half-Heusler MgPdSb, wavelength: 633, thickness: 10 by DFT-PBEsol => polarization-dependent reflectance difference (633 nm) 0 points, red-green coordinate a* minus yellow-blue coordinate b* 33